DFT results

RbNiCl3 (P63/mmc) by r2SCAN+U -> vibrational entropy at 50 K 32.0 J/(mol K), vibrational entropy at 100 K 78.5 J/(mol K), vibrational entropy at 200 K 148.5 J/(mol K), vibrational entropy at 298 K 195.0 J/(mol K), vibrational entropy at 600 K 279.5 J/(mol K), vibrational entropy at 1000 K 343.0 J/(mol K)
Y2InSbO7 (Imma) by r²SCAN -> vibrational entropy at 50 K 13 J/(mol K), vibrational entropy at 100 K 55 J/(mol K), vibrational entropy at 200 K 145 J/(mol K), vibrational entropy at 298 K 222 J/(mol K), vibrational entropy at 600 K 388 J/(mol K), vibrational entropy at 1000 K 521 J/(mol K)